Simulation summary

compound; space group; system; theory; Sommerfeld parameter γ [mJ/(mol K²)]; experiment
rhombohedral W-Co compound WCo(10-10) slab; R-3m, rhombohedral; d_slab = 4.6 Å; PBEsol+DMFT; 10.420; -
hexagonal Nb-Co compound NbCo2; P63/mmc, hexagonal; -; PBEsol+DMFT; 17.385; NbCo2 (MgCu2 type, Fd-3m): Sommerfeld coefficient 18.9 mJ/(mol K²)